Computed values

Compound	Symmetry	Theory	Remark	Total magnetic moment per formula unit [μB]
Heusler Ni<sub>2</sub>MnSn	Fm-3m, cubic	PBEsol	-	3.92
EuPtAu	Pnma, orthorhombic	PBE	-	6.74
YTa3S6	P6322	r2SCAN+rVV10	-	0.00
Ac5Ir2O12	C2/m	r2SCAN	-	0.00
Mg<sub>3</sub>Ni<sub>2</sub>AuH<sub>3</sub>	Pmmm, orthorhombic	PBE	-	0.00
MnAgIn2Se3S	Cm	PBEsol	another spin order may be lower	4.23
Ta<sub>5</sub>PtB<sub>3</sub>	Cmcm, orthorhombic	PBE	-	0.00
RbNbWO<sub>6</sub>	P2<sub>1</sub>2<sub>1</sub>2<sub>1</sub>, orthorhombic	r2SCAN	-	0.00
K<sub>4</sub>Mn<sub>3</sub>O<sub>6</sub>	P-1, triclinic	r2SCAN	-	0.00
Rb2NiTe2	Immm	r2SCAN	-	0.00
MnNi4Si5Ge	Cm	r2SCAN	another spin order may be lower	4.13
CdSb<sub>2</sub>O<sub>6</sub>	P4<sub>2</sub>/mnm, tetragonal	r2SCAN	-	0.00